Simulation summary

Formula	Symmetry	Case	Theory	Remark	Result
Mg2ZnSTe2	Imm2	-	PBEsol	doubtful	orientationally averaged effective hole mass (harmonic average) 0.369 m₀
TiCoPdZn	P4mm, No. 99	-	r²SCAN	-	Ti 3d orbital occupancy per atom 2.9; occupied Ti 3d band centre relative to EF -2.48 eV; Co 3d orbital occupancy per atom 7.9; occupied Co 3d band centre relative to EF -2.41 eV; Pd 4d orbital occupancy per atom 9.4; occupied Pd 4d band centre relative to EF -3.85 eV
Cs2Mg3GeAs4	C222, No. 21	-	HSE06	-	computed VBM–CBM gap 1.4 eV
BaSm2O3	P-3m1, No. 164	-	r²SCAN-L	-	net magnetic moment μ 1.9 μB per atom
K4P3	Cmcm, No. 63	-	r²SCAN with spin–orbit coupling	The undoped crystal's own electrons and holes change the coefficient by 10 μV/K or more up to 10²¹ per cm³ at 300 K, up to 10²¹ at 600 K and up to 10²¹ at 900 K, and the second set's often at heavier doping and lower temperature too. Those values, of which some even have their sign reversed, hang on the overlap, and on giving electrons and holes the same relaxation time. r2SCAN can close a real gap. HSE06 gives these bands no gap	Seebeck coefficient Sc of the undoped material at 300 K 51 uV/K; Seebeck coefficient Sc of the undoped material at 600 K 88 uV/K; Seebeck coefficient Sc of the undoped material at 900 K 96 uV/K
ReTeS	F-43m	holes	r²SCAN with spin–orbit coupling	The undoped crystal's own electrons and holes change the coefficient by 10 μV/K or more up to 10¹⁹ per cm³ at 300 K, up to 10¹⁹ at 600 K and up to 10²⁰ at 900 K, and the second set's often at heavier doping and lower temperature too. Those values hang on the gap, and on giving electrons and holes the same relaxation time. r2SCAN usually makes a gap too narrow. HSE06 gives these bands a gap of 0.43 eV	thermoelectric power at 600 K and a carrier density of 1e+18 cm⁻³ 99 uV/K; thermoelectric power at 600 K and a carrier density of 1e+19 cm⁻³ 133 uV/K; thermoelectric power at 600 K and a carrier density of 1e+20 cm⁻³ 134 uV/K
ordered W0.6Mo0.4N	Cm, No. 8	+1% biaxial strain in the (001) plane, other dimensions held	r²SCAN	-	⟨dNN⟩ 2.173 Å; minimum first-shell coordination distance d_min of N 2.141 Å; largest N–ligand distance in the first coordination shell 2.280 Å
Er2RhAs2	P63/mmc	(11-28) surface	r²SCAN+rVV10	-	surface energy 1.3 J m-2